## ScZr3N in Pm-3m
r2SCAN meta-GGA results
mean ε2 of the transitions between bands from 800 to 2500 nm: 33.8
mean absorption of a small sphere in water from 700 to 1350 nm: 6.9 μm² per μm³
mean absorption of a small sphere in water from 400 to 700 nm: 14.3 μm² per μm³